At the rSCAN level, Sc3ZnN [No. 221] (remark: doubtful: it includes the strain energy of another functional's geometry) shows an enthalpy of formation of -1.12 eV atom⁻¹. According to DFT-r2SCAN, Hf8In [No. 139] has an enthalpy of formation of -0.06 eV atom⁻¹. According to DFT-r2SCAN, Sr3Nb2O7 [No. 139] has an enthalpy of formation of -3.07 eV atom⁻¹. According to WC, BaLaBS4 [C2/m] (remark: doubtful: it includes the strain energy of another functional's geometry) has an enthalpy of formation of -1.71 eV atom⁻¹.